Simulation summary

We ran r2SCAN on LaN$_{4}$Sr [C2] and found that its modulus of rigidity is 39.9 GPa, its Young's modulus (Y) is 104 GPa, its ν is 0.30, its density is 5.23 g/cm3, its hydrostatic bulk modulus is 85.8 GPa and its A^U is 2.0.
We ran r2SCAN on NiPtScZn [I$\bar{4}$m2] and found that its modulus of rigidity is 59.2 GPa, its Young's modulus (Y) is 158 GPa, its ν is 0.33, its density is 10.4 g/cm3, its hydrostatic bulk modulus is 155 GPa and its A^U is 1.2.
When CdCoS2 [#160] is calculated with r2SCAN, the modulus of rigidity is 23 GPa and the Young's modulus (Y) is 61 GPa.
We ran r2SCAN on Ge$_{6}$LaRu$_{4}$ [I$\bar{4}$2m] and found that its modulus of rigidity is 79 GPa and its Young's modulus (Y) is 203 GPa.
We ran r2SCAN on Al$_{5}$Cu$_{6}$Sc$_{2}$ [Pm$\bar{3}$] and found that its modulus of rigidity is 84.0 GPa, its Young's modulus (Y) is 206 GPa, its ν is 0.22, its density is 5.42 g/cm3, its hydrostatic bulk modulus is 124 GPa and its A^U is 0.04.
When InIr$_{2}$Y$_{2}$ [Immm] is calculated with r2SCAN, the modulus of rigidity is 39.3 GPa, the Young's modulus (Y) is 106 GPa, the ν is 0.35, the density is 10.5 g/cm3, the hydrostatic bulk modulus is 118 GPa and the A^U is 0.61.
We ran r2SCAN on Ge$_{4}$Mn$_{3}$RuY$_{2}$ [P$\bar{4}$m2] and found that its modulus of rigidity is 63.4 GPa, its Young's modulus (Y) is 158 GPa, its ν is 0.25, its density is 6.88 g/cm3, its hydrostatic bulk modulus is 104 GPa and its A^U is 0.03.
We ran r2SCAN on Ba$_{3}$Ga$_{3}$Si [Imm2] and found that its modulus of rigidity is 20.2 GPa, its Young's modulus (Y) is 49.5 GPa, its ν is 0.23, its density is 4.82 g/cm3, its hydrostatic bulk modulus is 29.7 GPa and its A^U is 0.38.
When AgCuZr$_{6}$ [I4/mmm] is calculated with r2SCAN, the modulus of rigidity is 45.3 GPa, the Young's modulus (Y) is 119 GPa, the ν is 0.31, the density is 7.11 g/cm3, the hydrostatic bulk modulus is 105 GPa and the A^U is 0.85.
When AgPt$_{2}$Sn$_{4}$ [R$\bar{3}$m] is calculated with r2SCAN, the modulus of rigidity is 29.1 GPa, the Young's modulus (Y) is 79.1 GPa, the ν is 0.36, the density is 10.4 g/cm3, the hydrostatic bulk modulus is 92.4 GPa and the A^U is 0.53.
When Ba2AgZn4Al3 [P-4m2] is calculated with r2SCAN, the modulus of rigidity is 24.9 GPa, the Young's modulus (Y) is 64.3 GPa, the ν is 0.29, the density is 5.29 g/cm3, the hydrostatic bulk modulus is 51.7 GPa and the A^U is 0.63.
We ran r2SCAN on BaSbO3 [Fm-3m] and found that its modulus of rigidity is 68 GPa and its Young's modulus (Y) is 175 GPa.
We ran r²SCAN+rVV10 on Cl$_{6}$TcTl$_{2}$ [Fm$\bar{3}$m] and found that its modulus of rigidity is 11.4 GPa, its Young's modulus (Y) is 29.7 GPa, its ν is 0.30, its density is 5.19 g/cm3, its hydrostatic bulk modulus is 24.5 GPa and its A^U is 0.43.
We ran r²SCAN+rVV10 on C$_{4}$H$_{16}$Ga$_{2}$MnN$_{4}$S$_{4}$ [C2/c] and found that its modulus of rigidity is 11.9 GPa, its Young's modulus (Y) is 30.5 GPa, its ν is 0.28, its density is 2.26 g/cm3, its hydrostatic bulk modulus is 22.3 GPa and its A^U is 0.70.
We ran r2SCAN on As$_{2}$Ru$_{3}$Sc$_{3}$Si [P$\bar{6}$2m] and found that its modulus of rigidity is 96.2 GPa, its Young's modulus (Y) is 242 GPa, its ν is 0.26, its density is 7.18 g/cm3, its hydrostatic bulk modulus is 168 GPa and its A^U is 0.01.
We ran r²SCAN+U on Fe$_{2}$KO$_{6}$Sb [R$\bar{3}$] and found that its modulus of rigidity is 32 GPa and its Young's modulus (Y) is 81 GPa.
When CdMgS$_{2}$ [Pna2$_{1}$] is calculated with r2SCAN, the modulus of rigidity is 18.8 GPa, the Young's modulus (Y) is 51.0 GPa, the ν is 0.36, the density is 3.48 g/cm3, the hydrostatic bulk modulus is 60.0 GPa and the A^U is 0.11.
When C$_{9}$H$_{7}$ClN$_{2}$S$_{2}$ [P2$_{1}$] is calculated with r²SCAN+rVV10, the modulus of rigidity is 4.5 GPa, the Young's modulus (Y) is 11.7 GPa, the ν is 0.32, the density is 1.61 g/cm3, the hydrostatic bulk modulus is 10.5 GPa and the A^U is 2.8.
We ran r2SCAN on CaZnSb2 [I4/mmm] and found that its modulus of rigidity is 25 GPa and its Young's modulus (Y) is 64 GPa.
We ran r²SCAN+U on O$_{13}$Sr$_{5}$Ti$_{5}$ [P$\bar{1}$] and found that its modulus of rigidity is 72.5 GPa, its Young's modulus (Y) is 184 GPa, its ν is 0.27, its density is 4.85 g/cm3, its hydrostatic bulk modulus is 131 GPa and its A^U is 0.21.
We ran r2SCAN on Ga$_{2}$Mg$_{3}$Zn [Cmmm] and found that its modulus of rigidity is 27.6 GPa, its Young's modulus (Y) is 71.1 GPa, its ν is 0.29, its density is 4.26 g/cm3, its hydrostatic bulk modulus is 56.0 GPa and its A^U is 0.19.
We ran r²SCAN+rVV10 on LaZrRh [I4/mmm] and found that its modulus of rigidity is 25 GPa and its Young's modulus (Y) is 69 GPa.
We ran r²SCAN+rVV10 on Bi$_{2}$SeY$_{3}$ [P$\bar{3}$m1] and found that its modulus of rigidity is 41 GPa and its Young's modulus (Y) is 102 GPa.
We ran r2SCAN on Ba$_{3}$O$_{9}$Sn$_{2}$Ti [P$\bar{3}$m1] and found that its modulus of rigidity is 106 GPa, its Young's modulus (Y) is 262 GPa, its ν is 0.24, its density is 6.83 g/cm3, its hydrostatic bulk modulus is 166 GPa and its A^U is 0.02.
When Fe$_{2}$NV$_{4}$ [Fd$\bar{3}$m] is calculated with r2SCAN, the modulus of rigidity is 130 GPa, the Young's modulus (Y) is 321 GPa, the ν is 0.23, the density is 6.82 g/cm3, the hydrostatic bulk modulus is 199 GPa and the A^U is 0.03.
We ran r²SCAN+rVV10 on FeMo$_{7}$S$_{16}$ [P$\bar{6}$m2] and found that its modulus of rigidity is 34 GPa and its Young's modulus (Y) is 85 GPa.
When AsPSn$_{2}$ [Amm2] is calculated with r2SCAN, the modulus of rigidity is 37.4 GPa, the Young's modulus (Y) is 93.4 GPa, the ν is 0.25, the density is 6.02 g/cm3, the hydrostatic bulk modulus is 58.0 GPa and the A^U is 1.4.
We ran r2SCAN on CuF$_{6}$Sn [P$\bar{1}$] and found that its modulus of rigidity is 22.8 GPa, its Young's modulus (Y) is 53.6 GPa, its ν is 0.18, its density is 4.68 g/cm3, its hydrostatic bulk modulus is 22.8 GPa and its A^U is 3.0.
We ran r²SCAN+rVV10 on AuBrF$_{6}$ [P2$_{1}$] and found that its modulus of rigidity is 7.4 GPa, its Young's modulus (Y) is 19.6 GPa, its ν is 0.31, its density is 5.35 g/cm3, its hydrostatic bulk modulus is 17.2 GPa and its A^U is 1.7.
When Ga$_{9}$La$_{2}$Ru$_{5}$ [I4/mmm] is calculated with r2SCAN, the modulus of rigidity is 79.0 GPa, the Young's modulus (Y) is 200 GPa, the ν is 0.26, the density is 8.82 g/cm3, the hydrostatic bulk modulus is 140 GPa and the A^U is 0.18.
When AsSiTa [P4/nmm] is calculated with PBEsol, the modulus of rigidity is 112 GPa and the Young's modulus (Y) is 277 GPa.
We ran r²SCAN+rVV10 on Cs$_{4}$I$_{5}$In [I4] and found that its modulus of rigidity is 4 GPa and its Young's modulus (Y) is 11 GPa.